Computed values

HSE06 gives TaPt6Al (space group P4/mmm) a K_0 of 263 GPa.
r²SCAN predicts that La2Sc3In4 (space group P21/c) has a K_0 of 60 GPa.